First-principles data

Interstitial Cu in Sr(NO3)2 (Pa-3) (in equilibrium with the phases into which the crystal would decompose) was studied in r2SCAN with HSE06 band edges (remark: further charges may be stable), where its defect formation energy at mid-gap equals 3.15 eV.
Within r2SCAN+rVV10 with HSE06 band edges, N on Se's site in CdZn3Se4 (Amm2) (site 2b at 0.5 0 0.86, in the growth that favours it most) (remark: further charges may be stable) is found to have a defect formation energy at mid-gap of 1.87 eV.
Within r2SCAN with HSE06 band edges, N on O's site in SrZr(PO4)2 (P-1) (site 2i at 0.19 0.42 0.97, in the growth that favours it most) is found to have a defect formation energy at mid-gap of 1.54 eV.
An interstitial H atom in Ca1 Hf4 O12 Sr3 (Pm) (in the growth that favours it most) was studied in r2SCAN with HSE06 band edges, where its defect formation energy at mid-gap equals 1.15 eV.
Within r2SCAN+rVV10 with HSE06 band edges, Zn on Cd's site in CdZnTe2 (P3m1) (in the growth that favours it most) is found to have a defect formation energy at mid-gap of -0.06 eV.
Within r2SCAN+rVV10 with HSE06 band edges, a Cd-on-Mg antisite defect in Cd3 Mg1 Te4 (P-43m) (in the growth that favours it most) is found to have a defect formation energy at mid-gap of -0.02 eV.
Within r2SCAN with HSE06 band edges, Tb on Ag's site in AgInS2 (Pna21) (in the growth that favours it most) (remark: further charges may be stable) is found to have a defect formation energy at mid-gap of 1.11 eV.
Within r2SCAN+rVV10 with HSE06 band edges, interstitial Y in Sc1 Se3 Y1 (C2/m) (in the growth that favours it most) (remark: further charges may be stable) is found to have a defect formation energy at mid-gap of -1.32 eV.
Interstitial O in MgTe2O5 (Pbcn) (in the growth that favours it most) was studied in r2SCAN with HSE06 band edges (remark: further charges may be stable), where its defect formation energy at mid-gap equals 1.28 eV.
Within r2SCAN+rVV10 with HSE06 band edges, Bi on La's site in La4Bi2S9 (Pnma) (site 4c at 0.32 0.25 0.27, in the growth that favours it most) (remark: further charges may be stable) is found to have a defect formation energy at mid-gap of 0.20 eV.
Within r2SCAN with HSE06 band edges, a S vacancy in defect chalcopyrite zinc gallium sulfide (I-4) (in the growth that favours it most) (remark: further charges may be stable) is found to have a defect formation energy at mid-gap of 1.74 eV.
Within r2SCAN with HSE06 band edges, an Al-for-Si substitution in orthorhombic distrontium silicide (Pnma) (in the growth that favours it most) is found to have a defect formation energy at mid-gap of 0.48 eV.
Within r2SCAN+rVV10 with HSE06 band edges, interstitial Bi in thallium bismuth disulfide (TlBiS2) (R-3m) (in the growth that favours it most) (remark: further charges may be stable) is found to have a defect formation energy at mid-gap of 1.73 eV.
Within r2SCAN with HSE06 band edges, an Al vacancy in aluminium tantalate (AlTaO4) (C2/m) (in the growth that favours it most) (remark: further charges may be stable) is found to have a defect formation energy at mid-gap of 3.78 eV.
An Y-for-Sr substitution in scheelite-type strontium chromate(VI) (in the growth that favours it most) was studied in r2SCAN with HSE06 band edges (remark: further charges may be stable), where its defect formation energy at mid-gap equals -0.46 eV.
Interstitial As in Al2 As1 Sb1 (P-4m2) (in the growth that favours it most) was studied in r2SCAN+rVV10 with HSE06 band edges, where its defect formation energy at mid-gap equals 3.18 eV.
Within r2SCAN+rVV10 with HSE06 band edges, Te vacancy in BiSbTe3 (R3m) (site 3a at 0 0 0.82, in the growth that favours it most) (remark: further charges may be stable) is found to have a defect formation energy at mid-gap of 1.21 eV.
An interstitial H atom in delta-germanium(IV) sulfide (in the growth that favours it most) was studied in r2SCAN+rVV10 with HSE06 band edges, where its defect formation energy at mid-gap equals 1.24 eV.
F on S's site in 1T-PtS2 (P-3m1) (in the growth that favours it most) was studied in r2SCAN+rVV10 with HSE06 band edges, where its defect formation energy at mid-gap equals 1.15 eV.
An O-for-Br substitution in As1 Ba2 Br1 Se3 (Pnma) (in the growth that favours it most) was studied in r2SCAN+rVV10 with HSE06 band edges (remark: further charges may be stable), where its defect formation energy at mid-gap equals 1.80 eV.
Within r2SCAN with HSE06 band edges, a N vacancy in Hf3 N2 O3 (Cmcm) (in the growth that favours it most) (remark: further charges may be stable) is found to have a defect formation energy at mid-gap of 1.88 eV.
Within r2SCAN with HSE06 band edges, a Mg-for-Al substitution in Ag1 Al3 As2 Se2 (P-4m2) (site 2f at 0.5 0.5 0.26, in the growth that favours it most) is found to have a defect formation energy at mid-gap of 0.75 eV.
Interstitial Sr in SrB2O4 (Pbcn) (in the growth that favours it most) was studied in r2SCAN with HSE06 band edges (remark: further charges may be stable), where its defect formation energy at mid-gap equals 2.91 eV.
A Pd vacancy in Bi1 Cu1 Pd1 Se3 (P212121) (in the growth that favours it most) was studied in r2SCAN with HSE06 band edges, where its defect formation energy at mid-gap equals 1.47 eV.
Within r2SCAN+rVV10 with HSE06 band edges, an interstitial H atom in Hg1 Mg3 Te4 (P-43m) (in the growth that favours it most) is found to have a defect formation energy at mid-gap of 1.55 eV.
Within r2SCAN with HSE06 band edges, a Ho-for-In substitution in Al1 In3 N4 (Cm) (site 2a at 0.24 0 0.91, in equilibrium with the phases into which the crystal would decompose) is found to have a defect formation energy at mid-gap of 0.70 eV.
Within r2SCAN with HSE06 band edges, a N-for-Si substitution in Ir3 Si5 (P21/c) (site 4e at 0.45 0.22 0.31, in the growth that favours it most) is found to have a defect formation energy at mid-gap of 4.95 eV.
Within r2SCAN with HSE06 band edges, interstitial Ga in Ga4 O9 Sr3 (P-1) (in the growth that favours it most) (remark: further charges may be stable) is found to have a defect formation energy at mid-gap of 0.08 eV.
Within r2SCAN with HSE06 band edges, interstitial O in 4BS (tetrabasic lead sulphate) (in the growth that favours it most) (remark: further charges may be stable) is found to have a defect formation energy at mid-gap of 1.40 eV.
Interstitial N in Sm2O2(CN2) (P-3m1) (in the growth that favours it most) was studied in r2SCAN with HSE06 band edges (remark: further charges may be stable), where its defect formation energy at mid-gap equals 4.61 eV.
An As-for-P substitution in black zinc diphosphide (site 4e at 0.38 0.57 0.72, in the growth that favours it most) was studied in r2SCAN with HSE06 band edges, where its defect formation energy at mid-gap equals 0.07 eV.
Within r2SCAN+rVV10 with HSE06 band edges, an Ag vacancy in Ag2 Cd1 S1 Se3 Si1 (Cm) (in the growth that favours it most) is found to have a defect formation energy at mid-gap of -0.09 eV.